Simulation summary

La3Pd3Cu2 (Cmcm)
functional: r2SCAN meta-GGA
E_hull: 41 meV/atom
cohesive energy (E_coh): 4.59 eV/atom
DOS(EF): 0.54 per eV per atom
unenhanced Sommerfeld coefficient γ: 10.16 mJ/(mol K²)
D_calc: 7.99 g/cc

BaCu(SeO3)2 (C2/c)
functional: r2SCAN meta-GGA
lattice vibrational entropy at 50 K: 34 J/(mol K)
lattice vibrational entropy at 100 K: 90 J/(mol K)
lattice vibrational entropy at 200 K: 182 J/(mol K)
lattice vibrational entropy at 298 K: 254 J/(mol K)
lattice vibrational entropy at 600 K: 404 J/(mol K)
lattice vibrational entropy at 1000 K: 525 J/(mol K)

CaZr2F11 (Ibam)
functional: r2SCAN meta-GGA
E_hull: 98 meV/atom
cohesive energy (E_coh): 5.37 eV/atom
DOS(EF): 0.72 per eV per atom
unenhanced Sommerfeld coefficient γ: 23.8 mJ/(mol K²)
D_calc: 3.39 g/cc

MgCo6Ge6 (P6/mmm)
functional: r2SCAN meta-GGA
E_hull: 50 meV/atom
cohesive energy (E_coh): 4.18 eV/atom
DOS(EF): 0.33 per eV per atom
unenhanced Sommerfeld coefficient γ: 10.1 mJ/(mol K²)
D_calc: 8.13 g/cc

CaYCu2Ge2 (P-3m1)
functional: r2SCAN meta-GGA
E_hull: 0.0 meV/atom
cohesive energy (E_coh): 4.27 eV/atom
DOS(EF): 0.35 per eV per atom
unenhanced Sommerfeld coefficient γ: 4.92 mJ/(mol K²)
D_calc: 5.57 g/cc

YPtAs (P63/mmc)
functional: r2SCAN meta-GGA
heat capacity at constant volume (50 K): 31.5 J/(mol K)
heat capacity at constant volume (100 K): 55.5 J/(mol K)
heat capacity at constant volume (200 K): 68.7 J/(mol K)
heat capacity at constant volume (298 K): 72.0 J/(mol K)
heat capacity at constant volume (600 K): 74.1 J/(mol K)
heat capacity at constant volume (1000 K): 74.7 J/(mol K)

Ca2Cu3In (Fmmm)
functional: r2SCAN meta-GGA
E_hull: 144 meV/atom
cohesive energy (E_coh): 3.18 eV/atom
DOS(EF): 0.58 per eV per atom
unenhanced Sommerfeld coefficient γ: 8.22 mJ/(mol K²)
D_calc: 4.94 g/cc

Pd8Au2Al (C2/m)
functional: a learned potential, harmonic, on a structure that the potential relaxed and DFT didn't
upper-to-lower edge frequency ratio of the lowest phonon band gap (machine-learning potential, 1 if no gap): 1
ZPE (MLIP): 27.4 meV/atom
vibrational entropy at 298 K from a machine-learning potential: 396 J/(mol K)